{"formula": "Pd5HgP", "sg": "P4/mmm", "xc": "r²SCAN", "conventional cell volume [Å³]": 109.6, "number of formula units Z": 1, "volume per atom [Å³]": 15.66}
{"formula": "Ca3AsSb", "sg": "Pm-3m", "xc": "vdW-DF-C09", "unit cell volume (5 atoms) [Å³]": 158.5}
{"formula": "Mg2LaPd", "sg": "Cmcm", "xc": "GGA-PBEsol", "conventional cell volume [Å³]": 368.5, "number of atoms in the cell": 16}
{"formula": "AlZr2NbO8", "sg": "I-4", "xc": "r²SCAN", "unit-cell volume [Å³]": 255.9, "number of formula units Z": 2}
{"formula": "Hf9C4N6", "sg": "C2/c", "xc": "r²SCAN", "cell volume [Å³]": 949.2, "number of formula units Z": 4}
{"formula": "AlSb", "sg": "Pa-3", "xc": "GGA-PBE", "unit cell volume (Z = 8) [Å³]": 445.2, "volume per atom [Å³]": 27.82}
{"formula": "La2WO6", "sg": "P-3m1", "xc": "GGA-PBE", "conventional cell volume [Å³]": 113.9, "number of formula units Z": 1}
{"formula": "MgZn4S3Se2", "sg": "R3m", "xc": "GGA-PBEsol", "unit-cell volume (hexagonal axes) [Å³]": 633.3, "number of formula units Z": 3, "volume per atom [Å³]": 21.11}
{"formula": "GdY2Ni9", "sg": "R-3m", "xc": "r²SCAN", "unit cell volume (hexagonal axes) [Å³]": 509.8, "number of formula units Z": 3}
{"formula": "CaMgS2", "sg": "Pmmn", "xc": "r²SCAN", "cell volume V [Å³]": 163.0, "number of atoms in the cell": 8}
{"formula": "BiIn3S6", "sg": "P2_1/m", "xc": "r²SCAN+rVV10", "conventional cell volume [Å³]": 462.0, "number of formula units Z": 2}
{"formula": "Hg5Se3Te2", "sg": "Imm2", "xc": "GGA-PBEsol", "cell volume V (20 atoms) [Å³]": 623.0, "volume per atom [Å³]": 31.15}
{"formula": "CaLaY2In8", "sg": "R3m", "xc": "r²SCAN", "unit cell volume (hexagonal axes) [Å³]": 939.2, "number of atoms in the cell": 36}
{"formula": "TiNb4", "sg": "C2/m", "xc": "GGA-PBEsol", "cell volume V [Å³]": 172.9, "number of formula units Z": 2, "volume per atom [Å³]": 17.29}
{"formula": "CsTlBrF2", "sg": "Imm2", "xc": "LDA", "unit cell volume (20 atoms) [Å³]": 500.2}
{"formula": "Si-I", "xc": "GGA-PBE", "unit cell volume (8 atoms) [Å³]": 164.1}
{"formula": "TiO2", "sg": "C2/c", "xc": "SCAN", "unit-cell volume [Å³]": 767.0, "number of atoms in the cell": 48}
{"formula": "CrAu5", "sg": "C2/m", "xc": "optB88-vdW", "unit cell volume [Å³]": 211.4, "number of atoms in the cell": 12}
{"formula": "CsPO3", "sg": "P21/c", "xc": "r²SCAN", "cell volume [Å³]": 373.6, "number of atoms in the cell": 20, "volume per atom [Å³]": 18.68}
{"formula": "Cd3In2Te6", "sg": "C2", "xc": "r²SCAN+rVV10", "volume of the conventional unit cell (22 atoms) [Å³]": 768.7, "volume per atom [Å³]": 34.94}
{"formula": "AgLiTcCl6", "sg": "R3", "xc": "LDA", "unit cell volume (hexagonal axes) [Å³]": 537.7, "number of atoms in the cell": 27}
{"formula": "C5H4N2O3Se2", "sg": "P-1", "xc": "HSE06+D3(BJ)", "unit cell volume (32 atoms) [Å³]": 375.9}
{"formula": "Mg2Zn3S2Se3", "sg": "Imm2", "xc": "r²SCAN", "cell volume [Å³]": 454.3, "number of formula units Z": 2}
{"formula": "LaIrAs2", "sg": "R-3m", "xc": "r²SCAN", "unit cell volume (hexagonal axes) [Å³]": 247.4, "number of formula units Z": 3}
{"formula": "PbMg2SeTe2", "sg": "Cm", "xc": "WC", "unit-cell volume [Å³]": 419.5, "number of atoms in the cell": 12}
{"formula": "SrZnAsP", "sg": "Imm2", "xc": "HSE", "conventional cell volume (Z = 4) [Å³]": 352.8, "volume per atom [Å³]": 22.05}
{"formula": "MoCo", "sg": "R-3m", "xc": "PET-OMat-S (machine-learned potential)", "unit cell volume (hexagonal axes) [Å³]": 79.65, "number of atoms in the cell": 6}
{"formula": "RbKAu2Se2", "sg": "P-3m1", "xc": "PET-OMat-S+D3(BJ) (machine-learned potential)", "cell volume [Å³]": 167.6, "number of formula units Z": 1, "volume per atom [Å³]": 27.94}
{"formula": "akermanite Ca2MgSi2O7", "xc": "r²SCAN+rVV10", "cell volume (24 atoms) [Å³]": 301.7}
{"formula": "Li2SnGeS4", "sg": "I-42m", "xc": "PET-OMat-S (machine-learned potential)", "unit cell volume (16 atoms) [Å³]": 333.4}
{"formula": "Li4BaSr3P4", "sg": "C2/m", "xc": "LDA", "cell volume V [Å³]": 521.5, "number of atoms in the cell": 24, "volume per atom [Å³]": 21.73}
{"formula": "Y(CO3)(OH)·H2O", "sg": "Cc", "xc": "r²SCAN+rVV10", "unit cell volume (Z = 4) [Å³]": 382.4}